Calculated properties

Compound  Symmetry  Method  ΔE$_{coh}$ (DMC − DFT) [eV per atom]
Be$_{2}$MgP$_{2}$  P$\bar{3}$m1  diffusion Monte Carlo on cohesion (with LDA's fixed nodes, against r²SCAN)  -0.25
antiperovskite Mg$_{3}$AsN  -  diffusion Monte Carlo on cohesion (with LDA's fixed nodes, against r²SCAN)  -0.14
beta-beryllium nitride  -  diffusion Monte Carlo on cohesion (with LDA's fixed nodes, against r²SCAN+rVV10)  -0.31
ScHS  P$\bar{6}$m2  diffusion Monte Carlo on cohesion (with LDA's fixed nodes, against r²SCAN+rVV10)  -0.22
boric oxide  Fdd2  diffusion Monte Carlo on cohesion (with LDA's fixed nodes, against r²SCAN)  -0.02
NaH$_{2}$SeI  Pmma  diffusion Monte Carlo on cohesion (with LDA's fixed nodes, against r²SCAN+rVV10)  -0.01
potassium chlorate(VII)  Pnma  diffusion Monte Carlo on cohesion (with LDA's fixed nodes, against r²SCAN+rVV10)  -0.26
AlLi$_{3}$SiO$_{5}$  Pna2$_{1}$  diffusion Monte Carlo on cohesion (with LDA's fixed nodes, against r²SCAN)  0.04